1. brannerite-type ZnV2O6 (C2/m): r2SCAN, harmonic, at constant volume harmonic phonon specific heat Cph at 298 K using the r2SCAN functional 163.8 J/(mol K)
2. Nb2VZrN4 (Pmm2, orthorhombic), using the ZrTaNb2N4 cell parameters: PBEsol+DMFT γel 12.808 mJ/(mol K²)
3. GaPt6Ni2 (P42/mnm, tetragonal): r2SCAN hull distance 18 meV/atom, E_coh per atom 5.40 eV atom⁻¹, N(EF) 0.68 per eV per atom, Sommerfeld parameter γ from the bare DOS at EF 14.49 mJ/(mol K²), volumetric mass density 17.71 g/cm³, E_form (SOC) -0.249 eV atom⁻¹
4. Sr3Pt8Ga (R3m): r2SCAN hull distance 70 meV/atom, E_coh per atom 5.27 eV atom⁻¹, N(EF) 0.36 per eV per atom, Sommerfeld parameter γ from the bare DOS at EF 10.1 mJ/(mol K²), volumetric mass density 13.48 g/cm³, E_form (SOC) -0.756 eV atom⁻¹
5. Tl2AgF6 (P42/mnm): r2SCAN hull distance 82 meV/atom, E_coh per atom 3.13 eV atom⁻¹, N(EF) 0.14 per eV per atom, Sommerfeld parameter γ from the bare DOS at EF 3.06 mJ/(mol K²), volumetric mass density 6.85 g/cm³, E_form (SOC) -1.727 eV atom⁻¹
6. AuGaSn3 (C2/c): r2SCAN hull distance 123 meV/atom, E_coh per atom 3.18 eV atom⁻¹, N(EF) 0.42 per eV per atom, Sommerfeld parameter γ from the bare DOS at EF 4.95 mJ/(mol K²), volumetric mass density 8.59 g/cm³, E_form (SOC) 0.019 eV atom⁻¹
7. AlNbB4 (Immm, orthorhombic): r2SCAN hull distance 33 meV/atom, E_coh per atom 6.20 eV atom⁻¹, N(EF) 0.17 per eV per atom, Sommerfeld parameter γ from the bare DOS at EF 2.46 mJ/(mol K²), volumetric mass density 5.06 g/cm³
8. Al2B5 (C2/m, monoclinic): r2SCAN, harmonic, at constant volume harmonic phonon specific heat Cph at 298 K using the r2SCAN functional 104.3 J/(mol K)
9. Au5Sn alloyed with Pt at 6 of 20 Au positions: r2SCAN (remark: it fails the test of stability) volume change on formation from the elements -4.73 %, enthalpy of formation -0.0905 eV/atom, E(compound) − E(competing phases) 0.15 eV/atom
10. CeMnAs2O8 (I-4m2, tetragonal): r2SCAN+U CV at 50 K 43 J/(mol K), CV at 100 K 110 J/(mol K), CV at 200 K 186 J/(mol K), CV at 298 K 226 J/(mol K), CV at 600 K 274 J/(mol K), CV at 1000 K 289 J/(mol K)
11. ZrPdAuIn (F-43m), +2% biaxial strain in the (111) plane: PBEsol+DMFT γel 3.700 mJ/(mol K²)
12. NiBi: r2SCAN volume change on formation from the elements -18.8 %, enthalpy of formation 4.54 kJ/mol, E(compound) − E(competing phases) 4.6 kJ/mol, Young modulus 111 GPa, B 102 GPa, rigidity modulus 42 GPa
13. Zn5Ag4Cu (P4/mmm, tetragonal): r2SCAN hull distance 22 meV/atom, E_coh per atom 2.32 eV atom⁻¹, N(EF) 0.25 per eV per atom, Sommerfeld parameter γ from the bare DOS at EF 5.8 mJ/(mol K²), volumetric mass density 9.17 g/cm³
14. TiZr2MgC (P4/mmm, tetragonal): r2SCAN hull distance 68 meV/atom, E_coh per atom 5.47 eV atom⁻¹, N(EF) 0.29 per eV per atom, Sommerfeld parameter γ from the bare DOS at EF 3.45 mJ/(mol K²), volumetric mass density 4.91 g/cm³
15. PtCo8Nb3 (P3m1, trigonal), at 12 gigapascals: PBEsol+DMFT γel 55.28 mJ/(mol K²)
16. GaNi2O4 (Fd-3m, cubic): r2SCAN+U hull distance 14 meV/atom, N(EF) 0.39 per eV per atom, Sommerfeld parameter γ from the bare DOS at EF 6.37 mJ/(mol K²), volumetric mass density 6.00 g/cm³